Simulation summary

[PET-OMAD-S (machine-learned potential)] In4GaScSb6 (No. 25): volume of the conventional unit cell = 403.3 Å³, number of atoms in the cell = 12
[PET-OMat-S (machine-learned potential)] RbPbBr3 (No. 167): volume of the unit cell (hexagonal axes) = 1221 Å³, number of formula units Z = 6
[r²SCAN+U] KFeF4 (No. 62): unit-cell volume = 723.8 Å³, number of formula units Z = 8
[r²SCAN] Sc2Ru5GeSi2 (No. 127): cell volume = 294.8 Å³, number of formula units Z = 2
[PET-OMAD-S (machine-learned potential)] Li4TiS4 (No. 121): unit cell volume = 359.0 Å³, number of formula units Z = 2
[PBEsol] Al2B3P5 (No. 160): unit cell volume (hexagonal axes, Z = 3) = 445.9 Å³
[r²SCAN] K3Mo4O12 (No. 123): cell volume (19 atoms) = 235.0 Å³
[PBE] Er2Fe17C2 (No. 12): cell volume (Z = 2) = 523.3 Å³
[r²SCAN+rVV10] In3Se4 (No. 215): cell volume = 212.8 Å³, number of atoms in the cell = 7
[r²SCAN] Sc16Cu32Ga15P (No. 229): unit cell volume = 1838 Å³, number of formula units Z = 2, volume per atom = 14.36 Å³
[HSE06] Ni2CuGa4 (No. 139): cell volume = 191.9 Å³, number of atoms in the cell = 14
[r²SCAN] La2Mg4PdAu (No. 38): cell volume (16 atoms) = 388.5 Å³